Computed values

Na3Be3GeAs2 (#189), spin-orbit: if heavy; phonons alone in r2SCAN, at 300 K; phonon-limited resistivity at 300 K: 55.63 μΩ cm; mean free path of electrons at 300 K in r2SCAN, with any correction for spin-orbit coupling: 5.5 nm